At the r2SCAN+rVV10 level, monoclinic LiGeSbTe3 [Cc] shows a formation energy of -0.35 eV/atom.

According to Boltzmann equation in PET-MAD, on a structure that the potential relaxed and DFT didn't, tetragonal TiMgCu2S4 [P-42m] (temperature: 300) has a share of the lattice thermal conductivity that is tunnelling between modes at 300 K by the Boltzmann equation in a learned potential of 2 %, a share of the heat-carrying phonons' scattering that is by four-phonon collisions at 300 K by the Boltzmann equation in a learned potential of 11 % and a free path beyond which half of the heat is carried at 300 K by the Boltzmann equation in a learned potential of 103.1 nm.

At the r2SCAN+rVV10 level, orthorhombic BiCuK2 [Cmcm] (remark: without LO-TO splitting) shows a highest zone-center phonon frequency of 222 cm-1.

According to GGA-PBEsol, rhombohedral ZnHfPN [R-3m] has a formation energy of -0.97 eV/atom.